{"compound": "lutetium carbodiimide", "space_group": "R32", "method": "r²SCAN", "formation energy [eV/atom]": -0.9}
{"compound": "NpI2Br2", "space_group": "P2/m", "method": "r²SCAN+rVV10", "formation energy [eV/atom]": -1.3}
{"compound": "Bi3Pt2Te", "space_group": "P21", "method": "r²SCAN+rVV10", "formation energy [eV/atom]": -0.3}
{"compound": "CoCl3F4", "space_group": "P-1", "method": "r²SCAN+U+rVV10", "formation energy [eV/atom]": -1.1}
{"compound": "ScZr3Co8", "space_group": "R3m", "method": "HSE", "remark": "doubtful: it includes the strain energy of another functional's geometry", "formation energy [eV/atom]": 0.2}
{"compound": "WNdBa2O6", "space_group": "C2/m", "method": "r²SCAN+U", "formation energy [eV/atom]": -3.1}
{"compound": "PbCdAsP", "space_group": "Cc", "method": "r²SCAN+rVV10", "remark": "doubtful: it includes the strain energy of another functional's geometry", "formation energy [eV/atom]": 0.0}
{"compound": "KPuSiSe4", "space_group": "P-1", "method": "r²SCAN+rVV10", "formation energy [eV/atom]": -1.3}
{"compound": "L21 GaNbCo2", "method": "r²SCAN", "formation energy [eV/atom]": -0.3}
{"compound": "TiFePt2", "space_group": "I4/mmm", "method": "r²SCAN", "formation energy [eV/atom]": -0.8}
{"compound": "ordered YSe0.8S0.2", "space_group": "I4/mmm", "method": "OFR2", "remark": "doubtful: it includes the strain energy of another functional's geometry", "formation energy [eV/atom]": -2.0}
{"compound": "Y2ZnTiO6", "space_group": "P21/c", "method": "r²SCAN", "formation energy [eV/atom]": -3.3}
{"compound": "TaWCrMn", "space_group": "F-43m", "method": "r²SCAN", "formation energy [eV/atom]": 0.1}
{"compound": "2H delafossite AlAuO2", "method": "LAK", "formation energy [eV/atom]": -2.1}
{"compound": "IrZr26P27", "space_group": "Fm-3m", "method": "r²SCAN", "formation energy [eV/atom]": -1.4}
{"compound": "In2Sc4C", "space_group": "I4/mmm", "method": "DFT-LDA", "remark": "doubtful: it includes the strain energy of another functional's geometry", "formation energy [eV/atom]": -0.5}
{"compound": "ordered W0.5Mo0.5", "space_group": "P21/m", "method": "GAM", "formation energy [eV/atom]": 0.0}
{"compound": "InAuPtCa", "space_group": "R3m", "method": "r²SCAN", "formation energy [eV/atom]": -0.7}
{"compound": "4H-niobium(IV) selenide", "method": "r²SCAN+rVV10", "formation energy [eV/atom]": -1.0}
{"compound": "thenardite-type cadmium orthosilicate", "method": "revPBE+D3", "formation energy [eV/atom]": -1.8}
{"compound": "Sn2Sr3As4", "space_group": "C2/c", "method": "r²SCAN+rVV10", "formation energy [eV/atom]": -0.9}
{"compound": "Cu3Sr", "space_group": "R-3m", "method": "RPA@r²SCAN", "formation energy [eV/atom]": -0.1}
{"compound": "Cu2Mg0.75Mn0.25SiSe4", "space_group": "Pmn21", "system": "disordered solid solution", "method": "r²SCAN", "formation energy [eV/atom]": -0.6}
{"compound": "Sn2Pb8S8TeSe", "space_group": "Amm2", "method": "revTPSS", "remark": "doubtful: it includes the strain energy of another functional's geometry", "formation energy [eV/atom]": -0.5}